Ti5Pt in Cmmm, +3% uniaxial strain along [010], other dimensions held / PBEsol / density of states within about 0.2 eV of the Fermi energy: 1.264 states/eV per atom / E(ε) − E(0): 7.505 meV/atom / uniaxial tensile stress (negative in compression): 5.787 GPa
ZnSe0.625Te0.375/InP on InP(110) / HSE06 + spin-orbit coupling (remark: this method failed a lab check: barrier for electrons) / electron barrier from ZnSe₀.₆₂₅Te₀.₃₇₅ into InP: -0.399 eV